DFT results

ScHBrCl (P63mc) | r2SCAN+rVV10 | magnetic moment 0.0 μB per atom
Tl₃GdO₄ (thallium gadolinium oxide) (R-3m) | r²SCAN | volume 17 Å³/atom
K₂BaOTe (Cmcm) | r²SCAN | volume 31 Å³/atom
Hg2Ge (Fm-3m) | GGA-PBE | bulk modulus B 41 GPa